DFT results

* TaCo$_{4}$Al$_{3}$ (I4/mmm): r²SCAN electronic density of states at the Fermi level N(E$_{F}$) 0.25 per eV per atom